Sn on Se's site in beta-SnSe (Cmcm) was studied in r2SCAN+rVV10 with HSE06 band edges (remark: further charges may be stable; By its imaginary polar vibration the perfect crystal would distort at 0 K, and these numbers are for the undistorted form), where its relaxation energy for hole capture in charge state -1 equals 0.15 eV, its mean phonon energy of the q → q + 1 hole-capture transition with q = -1 equals 13 meV and its lower bound on the electron–phonon coupling strength (Huang–Rhys S) for hole capture at defect charge -1 equals 10.9.
Within r2SCAN with HSE06 band edges, a Ge vacancy in rutile germanium(IV) oxide (P4₂/mnm, #136) (remark: further charges may be stable) is found to have a lattice reorganization energy λ (e⁻ capture, initial q = -1) of 0.47 eV, an avg. phonon energy (e⁻ capture at q = -1) of 66 meV, a lower bound on the Huang–Rhys factor S for electron capture in charge state -1 of 7.1, a classical NMP barrier (e⁻ capture, initial charge state -1) of 1.46 eV and a vertical emission energy for radiative electron capture by the -1 state of 1.66 eV.
Within r2SCAN with HSE06 band edges, Re on the W site in O4 W1 Zn2 (C2/c, #15) is found to have a lattice reorganization energy λ (e⁻ capture, initial q = 0) of 0.60 eV, an avg. phonon energy (e⁻ capture at q = 0) of 75 meV and a lower bound on the Huang–Rhys factor S for electron capture in charge state 0 of 8.0.